Computed values

According to r2SCAN, Au₂Fe₂Pd₅ (space group C2/m) has a density of states at the Fermi energy of 0.57 per eV per atom.
At the r2SCAN level, Cu₂Ge₄HfV (space group P4mm) shows a density of states at the Fermi energy of 0.21 per eV per atom.
According to r2SCAN, Fe4Pd5Pt4 (space group I4/m) has a density of states at the Fermi energy of 0.52 per eV per atom.
According to r2SCAN, Ba2PtSn3 (space group Pmm2) has a density of states at the Fermi energy of 0.45 per eV per atom.
At the r2SCAN level, Hf₃Sc (space group Pmmn) shows a density of states at the Fermi energy of 0.68 per eV per atom.
According to r2SCAN, AuMn₅Pd₄ (space group P4/mmm) has a density of states at the Fermi energy of 0.19 per eV per atom.
According to r2SCAN, HfPt₂Sc (space group Cmcm) has a density of states at the Fermi energy of 0.50 per eV per atom.
According to r2SCAN, B₅Pd₂Pt₁₂ (space group C2/m) has a density of states at the Fermi energy of 0.51 per eV per atom.
According to r2SCAN, Au₄In₉Sr₁₁ (space group Cmmm) has a density of states at the Fermi energy of 0.40 per eV per atom.
According to r2SCAN, Er₅Mg₂₄ (space group I4̄3m) has a density of states at the Fermi energy of 0.60 per eV per atom.
According to r2SCAN, Nb₃RuV₂ (space group Cmmm) has a density of states at the Fermi energy of 0.87 per eV per atom.
At the r2SCAN level, FeGeSc (space group Pnma) shows a density of states at the Fermi energy of 0.63 per eV per atom.
According to r2SCAN, P₂Pd₅ (space group C2/c) has a density of states at the Fermi energy of 0.28 per eV per atom.
At the r2SCAN level, Sc3Cu2 (space group P4/mbm) shows a density of states at the Fermi energy of 0.98 per eV per atom.
At the r2SCAN level, MgPdRhSn (space group F4̄3m) shows a density of states at the Fermi energy of 0.55 per eV per atom.
At the r2SCAN level, Al₄La (space group Imma) shows a density of states at the Fermi energy of 0.30 per eV per atom.
According to r2SCAN, marcasite-type MnSb2 (space group Pnnm) has a density of states at the Fermi energy of 0.36 per eV per atom.
According to r²SCAN+rVV10, AgCuSb₂Se₄ (space group C2) has a density of states at the Fermi energy of 0.017 per eV per atom.
According to r2SCAN, GeLa₄OZn (space group Cmcm) has a density of states at the Fermi energy of 0.81 per eV per atom.
At the r2SCAN level, Mn₄Sn₇Tm₄ (space group I4/mmm) shows a density of states at the Fermi energy of 0.31 per eV per atom.
At the r2SCAN level, AgCuLa₄ (space group P4/mmm) shows a density of states at the Fermi energy of 0.98 per eV per atom.
According to r2SCAN, AsGaY₂ (space group Cmcm) has a density of states at the Fermi energy of 0.38 per eV per atom.
According to r2SCAN, Ba₂NbO₆Sr (space group P2₁/c) has a density of states at the Fermi energy of 0.39 per eV per atom.
At the r2SCAN level, Au₂Ca₂In₃ (space group C2/m) shows a density of states at the Fermi energy of 0.49 per eV per atom.